Simulation summary

Crystal, Space group, Functional, Remark, Electron self-trapping energy [eV]
Tl3InZr2O10, P-1, DFT (r2SCAN), no self-trapped carrier was found, 0.00